DFT results

[DFT-HSE06] α-alumina in R-3c, Ge_Al–Si_Al center: metastable (2+/1+) level relative to the valence band maximum = 5.40 eV, metastable (2+/1+) level's depth below the conduction band minimum = 2.71 eV, metastable (1+/0) level relative to the valence band maximum = 4.82 eV, metastable (1+/0) level's depth below the conduction band minimum = 3.29 eV, metastable (0/1-) level relative to the valence band maximum = 7.18 eV, metastable (0/1-) level's depth below the conduction band minimum = 0.93 eV